Calculated properties

alpha-TiPt; rMS-RPBEl; unit cell volume (Z = 2) 61.58 Å³; volume per atom 15.40 Å³
rutile vanadium dioxide (space group P4₂/mnm); PET-OMat-S (machine-learned potential); unit cell volume 61.81 Å³; number of atoms in the cell 6
HfZr₃Br₈ (space group R3m); rVV10; cell volume V (hexagonal axes) 909.8 Å³; number of formula units Z 3
B₂₅C₆N₂₅ (space group Pm); DFT-HSE06; unit cell volume 605.9 Å³; number of atoms in the cell 56; volume per atom 10.82 Å³
SO2 (space group P41212); r2SCAN+rVV10; volume of the conventional unit cell (Z = 4) 205.9 Å³
lithium calcium silicate (Li₂CaSiO₄) (space group I4̄2m); rigid-ion Morse (force field); unit-cell volume (Z = 2) 167.2 Å³
MgSn₅ (space group P6̄2m); DFT-r2SCAN; unit cell volume 155.3 Å³; number of atoms in the cell 6; volume per atom 25.89 Å³
CdZnO₂ (space group P3m1); SevenNet-0 (machine-learned potential); unit-cell volume 58.44 Å³; number of formula units Z 1
SnGeSTe (space group R3m); PET-OMat-S (machine-learned potential); unit-cell volume (hexagonal axes, 12 atoms) 325.9 Å³; volume per atom 27.15 Å³
B2 calcium telluride; r2SCAN+rVV10; cell volume 59.18 Å³; number of atoms in the cell 2; volume per atom 29.59 Å³
Zn4GeSi3N8 (space group P-4); DFT (LDA); unit cell volume 164.1 Å³; number of formula units Z 1
K2TaNbO6 (space group I4mm); DFT-PBEsol; volume of the unit cell (20 atoms) 254.6 Å³
Cd2Zn2SeS3 (space group C2); BEEF-vdW; unit-cell volume 387.5 Å³; number of formula units Z 2
BaMgPt2Zn (space group I-4m2); PET-MAD-S 1.6 (machine-learned potential); cell volume V (Z = 2) 216.0 Å³; volume per atom 21.60 Å³
WMo2O6 (space group P42nm); r2SCAN+U; unit-cell volume 210.1 Å³; number of atoms in the cell 18
IrZn₂Sb (space group Cmc2₁); r2SCAN+rVV10; cell volume V (Z = 40) 2710 Å³
Ca2N (space group R-3m); PET-MAD-S 1.6 (machine-learned potential); unit-cell volume (hexagonal axes, Z = 3) 214.5 Å³
ordered CsI₀.₆Br₀.₄ (space group C2/m); r2SCAN+rVV10; cell volume V (20 atoms) 1049 Å³; volume per atom 52.43 Å³
TiFeRhSn (space group F4̄3m); DFT-r2SCAN; unit-cell volume (Z = 4) 240.8 Å³
Ag₂PbSnCl₆ (space group R3); DFT-PBEsol; volume of the conventional unit cell (hexagonal axes) 800.3 Å³; number of formula units Z 3; volume per atom 26.68 Å³
BeAl2SiP4 (space group I-42m); DFT-r2SCAN; unit-cell volume (16 atoms) 297.8 Å³
ordered GeSe₀.₅S₀.₅ (space group R3m); rev-vdW-DF2; cell volume (hexagonal axes) 261.8 Å³; number of atoms in the cell 12; volume per atom 21.82 Å³
Hf₂ZrWC₄ (space group C2/m); DFT-r2SCAN; cell volume V 190.8 Å³; number of atoms in the cell 16
LiSnF3 (space group R-3); HSE06+D3; cell volume V (hexagonal axes) 384.9 Å³; number of atoms in the cell 30
MgIrZn₂ (space group I4/mmm); DFT-r2SCAN; volume of the conventional unit cell (Z = 2) 114.3 Å³; volume per atom 14.29 Å³
NiTeSe (space group P3m1); DFT-r2SCAN; volume of the conventional unit cell 61.90 Å³; number of atoms in the cell 3
TbRu₂B₂ (space group I4/mmm); DFT-PBEsol; cell volume V 138.6 Å³; number of atoms in the cell 10; volume per atom 13.86 Å³
BaWS₄ (space group Pnma); DFT-r2SCAN; unit cell volume 683.5 Å³; number of formula units Z 4; volume per atom 28.48 Å³
IrGe2 (space group Fm-3m); DFT-r2SCAN; cell volume (12 atoms) 207.2 Å³; volume per atom 17.27 Å³
RhNiCu₂Al₄ (space group Imm2); SevenNet-l3i5 (machine-learned potential) (remark: doubtful: it relaxed to a cell whose proportions differ from the given one's by over 8%); volume of the conventional unit cell 419.8 Å³; number of formula units Z 4; volume per atom 13.12 Å³
NaBeBi (space group P4/nmm); DFT-HSE06; cell volume V (6 atoms) 136.7 Å³; volume per atom 22.79 Å³
AcRh₂Si₂ (space group P2₁/c); DFT-r2SCAN; volume of the conventional unit cell (20 atoms) 396.6 Å³; volume per atom 19.83 Å³